Calculated properties

Co4GaSn3 in R3 by DFT (r2SCAN) → calculated density 9.26 g/cm3, energy above the lowest-energy combination of other phases 194 meV/atom, cohesive energy 3.79 eV atom⁻¹, DOS at EF 0.22 per eV per atom
Ti5Fe4Ir in P4/mmm by DFT (r2SCAN) → net magnetic moment μ 0.20 Bohr magnetons per atom
SmTiO3Cl in C2/m, CB electrons by r2SCAN + spin-orbit coupling (remark: The electrons are so heavy that they may hop rather than move in bands, which the calculation assumes) → maximum power factor divided by relaxation time at 300 K 8.2 ×10¹⁰ W/(m K² s), maximum power factor divided by relaxation time at 600 K 13 ×10¹⁰ W/(m K² s), maximum power factor divided by relaxation time at 900 K 15 ×10¹⁰ W/(m K² s)
NaCa2PuF8 in I4/mmm by r2SCAN+U → number of 6d electrons per plutonium atom in filled states 0.9, mean energy of the filled plutonium 6d states measured from the valence band edge -6.27 eV, number of 5f electrons per plutonium atom in filled states 5.2, mean energy of the filled plutonium 5f states measured from the valence band edge -0.59 eV, number of 2p electrons per fluorine atom in filled states 5.7, mean energy of the filled fluorine 2p states measured from the valence band edge -5.46 eV
Ba2InAs2F in I-42d, (211) slab by r2SCAN+rVV10 → surface energy γ 0.63 J m⁻²
trigonal V6C5(0001) on bcc W(111) by r2SCAN+rVV10 → ideal work of separation 4.74 J m⁻², shortest nearest-neighbour distance across the interface 2.00 Å, work function difference (V6C5 minus W) 1.19 eV
GdAgGe28Te6Se24 in Pm by DFT (r2SCAN) (remark: the magnetic order is undecided) → net magnetic moment μ 0.12 Bohr magnetons per atom
TiCo5 in Cmmm by DFT (r2SCAN) → volume dependence of the magnetic moment, ∂ln m/∂ln V 0.87, bulk modulus B 192 GPa
Cs2KNiBr6 in P-3m1 by hybrid DFT (HSE06) → maximum absolute local magnetic moment on Ni (atomic-sphere integration) 1.46 Bohr magnetons
NaBi2IrO6 in P21/c by DFT (r2SCAN) → modulus of the bismuth nuclear quadrupole coupling e²Qq/h 318 MHz, highest zero-field quadrupole resonance frequency of the Bi nuclei 52.7 MHz
NaTl3Lu2Mn2Sc2S10 in P3m1 by DFT (r2SCAN) → shear modulus μ 29 GPa, Young's modulus 74 GPa
La2PbTiO6 in R3 by LAK → formation energy -3.18 eV atom⁻¹
Sn4Ta4TeSe3 in I4mm, +2% biaxial strain in the (001) plane, other dimensions held by HSE06+D3(BJ) → calculated energy gap 0.00 eV
Nb2MoTe6 in C2/m by r2SCAN+rVV10 → Re εr at 633 nm wavelength 14, optical dielectric constant (imaginary part, 633 nm) 12
CuHfVO5 in P-1 by DFT (r2SCAN) → atomic volume 13.7 Å3/atom
AgTlGeF6 in P312, -4.5% biaxial strain in the (0001) plane by DFT (r2SCAN) → lowest ω_opt(Γ) (< 0 if imaginary) -58.35 cm^-1, average ε∞ 2.354, long-wavelength refractive index n∞ averaged over polarisation directions 1.534, refractive index difference ne − no -0.005
WCoSi in Pnma by DFT (r2SCAN) → shear modulus μ 134 GPa, Young's modulus 346 GPa
Sr2ScO4 in I4/mmm by DFT (r2SCAN) → electric field gradient Vzz at Sr -6.33 ×10²¹ V/m², asymmetry parameter η of the Sr EFG tensor 0.00, modulus of the strontium nuclear quadrupole coupling e²Qq/h 46.7 MHz, highest zero-field quadrupole resonance frequency of the Sr nuclei 7.78 MHz, electric field gradient Vzz at Sc 2.12 ×10²¹ V/m², asymmetry parameter η of the Sc EFG tensor 0.00
hexagonal La2O3 in P-3m1, Hf substitutional on La neighboring a Hf substitutional on La by hybrid DFT (HSE06) → binding energy Eb (energy cost of separating the pair) for Hf_La^{•} + Hf_La^{•} -> (Hf_La-Hf_La)^{••} 0.19 eV
Zn3GaAlSe6 in R3, N substitutional on Se, Wyckoff 9b, (x, y, z) = (0.0, 0.34, 0.13) by DD-RSH-CAM (remark: further charges may be stable) → (-/0) level relative to the valence band maximum 0.68 eV, (-/0) level's depth below the conduction band minimum 2.44 eV
RbNaTeBr6 in P312 by r2SCAN shifted to the HSE06 gap + spin-orbit coupling → real part of the refractive index at 589 nm with the electric field perpendicular to c 2.24, n (E ∥ c, λ = 589 nm) 2.23
Pt2Si on Si(111), with segregated Se by r2SCAN with HSE06 band edges (remark: this method failed its lab check) → barrier height ΦBn 0.36 eV, barrier height ΦBp 0.76 eV
CsYbI3 in Pnma by r2SCAN+rVV10 → number of 5p electrons per cesium atom in filled states 6.0, mean energy of the filled cesium 5p states measured from the valence band edge -10.24 eV, number of 5d electrons per ytterbium atom in filled states 1.5, number of 4f electrons per ytterbium atom in filled states 14, mean energy of the filled ytterbium 4f states measured from the valence band edge -0.07 eV, number of 5p electrons per iodine atom in filled states 5.4
Ca3LaP2N in Immm by DFT (r2SCAN) → mh* (∥ b) 0.20 m₀, hole effective mass along the a axis 2.2 m₀, hole effective mass along [001] 32 m₀
ordered Mg0.5Cd0.5SnAs2 in I-4 by DFT (r2SCAN) → dE_g/dT due to thermal expansion at 300 K -0.08 meV/K, band gap shift due to zero-point lattice expansion -18 meV, band gap shift at 300 K due to zero-point and thermal lattice expansion -30 meV
TiGeTe4 in Cmc21 by r2SCAN+rVV10 → convex hull distance ΔE_hull 8 meV/atom, cohesive energy 3.60 eV atom⁻¹, calculated density 6.17 g/cm3, E_form (SOC) -0.430 eV atom⁻¹
NaFeAmWO6 in P21 by r2SCAN+U → magnetic polarization J 0.19 T
tavorite LiFe(SO4)F in P-1 by r2SCAN+U → atomic volume 11.4 Å3/atom
Cd3SeTe2 in Cc, (010) slab, 20.2 Å thin film by HISS → surface electron affinity χ 4.04 eV
Mn5Al in Cmmm by DFT (r2SCAN) → interband part of Im ε(ω) at a photon energy of 3 eV 14, interband part of Im ε(ω) at a photon energy of 5 eV 8.0
TiV2Mo in F-43m by PET-OMat-S (machine-learned potential) → atomic volume 14.7 Å3/atom
RuCu7 in Fm-3m by WC → D(E) averaged from about 0.2 eV below to about 0.2 eV above EF 0.697 states/eV per atom